HSE06 hybrid DFT predicts that K4CaU3S12 [Im-3m] has a calculated E_g of 1.26 eV.
r2SCAN meta-GGA gives Hf3Zr3IrSb2 [P-62m] an elastic shear modulus of 72.2 GPa, a tensile modulus of 183 GPa, a Poisson coefficient of 0.27, a density ρ of 10.7 g/cm³, a B of 131 GPa and a universal elastic anisotropy (A_U) of 0.17.
r2SCAN meta-GGA gives a (11-20) slab of MgBeMn2Al4Mo3O16 [P3m1] a surface energy γ of 1.62 J/m^2.
HSE06 hybrid DFT gives CaYCuS3 [Pnma] a calculated smallest direct gap of 1.94 eV and a calculated band gap with SOC of 1.93 eV.